r2SCAN gives Pt3Al5Si [C2/c] a density of states at the Fermi level with spin-orbit coupling of 0.36 per eV per atom and a cohesive energy E_c including the spin-orbit interaction of 5.14 eV/atom.
r²SCAN+rVV10 gives Tl2PtCl6 [Fm-3m] a 6s orbital population per Tl atom (occupied states) of 2.0, a barycentre of the filled part of the Tl 6s band referenced to the valence band edge E_v of -2.65 eV, a 6p orbital population per Tl atom (occupied states) of 0.7, a 5d orbital population per Pt atom (occupied states) of 8.0, a barycentre of the filled part of the Pt 5d band referenced to the valence band edge E_v of -3.61 eV and a 3p orbital population per Cl atom (occupied states) of 5.3.
r²SCAN+rVV10 predicts that a CoAl(110)/LaScO3(100) stack (remark: this method failed a lab check: a work of adhesion's change between two substrates) has a work of separation of 1.48 J/m^2, an adhesion work (no more than twice the surface energy of the metal) of 1.48 J/m^2 and a Young–Dupré contact angle of 117 degrees.
r2SCAN gives Pd5SnP [P4/mmm] a 400–700 nm absorption cross section per volume of a sphere in water in the small-particle limit of 17 μm²/μm³ and a 700–1350 nm absorption cross section per volume of a sphere in water in the small-particle limit of 5.1 μm²/μm³.
r²SCAN+rVV10 gives Er2MgSe4 [Fd-3m] (at 300 K) a 50% thermal conductivity accumulation frequency of 29 1/cm and a 90% thermal conductivity accumulation frequency of 75 1/cm.
r²SCAN + SOC predicts that mobile electrons in BaZn3V2O8(OH)2 [R-3m] has a thermoelectric power at 300 K and a carrier density of 1e+18 cm⁻³ of -714 uV/K, a thermoelectric power at 300 K and a carrier density of 1e+19 cm⁻³ of -516 uV/K, a thermoelectric power at 300 K and a carrier density of 1e+20 cm⁻³ of -319 uV/K and a thermoelectric power at 300 K and a carrier density of 1e+21 cm⁻³ of -129 uV/K.
r²SCAN+rVV10 gives Ba2MgBiAs [Cmc21] an average self-force constant of Ba of 63 N/m, an average self-force constant of Mg of 59 N/m, an average self-force constant of Bi of 72 N/m and an average self-force constant of As of 73 N/m.
r2SCAN predicts that Ir2S3 [Pbcn] has a Fröhlich coupling constant α for holes of 0.085, an E_b (hole polaron) of 2.9 meV, a polaron effective mass m_p* (holes) of 0.89 m_e and an average longitudinal optical (LO) phonon energy of 34 meV.
PBEsol predicts that LuWN3 [Pm] (remark: doubtful) has an orientation-averaged phonon thermal conductivity at 300 K of 16.54 W/mK and a κ_l,avg (300 K, no isotope scattering) of 16.59 W/mK.
r2SCAN predicts that Sc6SiS5 [C2/m] has a superconducting T_c for a Coulomb pseudopotential of 0.10 of 0.88 K and a superconducting T_c for a Coulomb pseudopotential of 0.16 of 0.10 K.
r2SCAN gives amorphous Fe30Ni30Co28Zr12 (remark: a learned potential made the glass) a density ρ of 8.19 g/cm³.
r2SCAN predicts that Ca2Rh3Ir [P63/mmc] has a V_zz at the Ca nucleus of 0.49 ×10²¹ V/m², a Ca-site field-gradient asymmetry parameter of 0.00, a magnitude of the Ca quadrupole coupling constant of 0.485 MHz, a maximum calcium nuclear quadrupole resonance (NQR) frequency of 0.104 MHz and a V_zz at the Rh nucleus of 3.08 ×10²¹ V/m².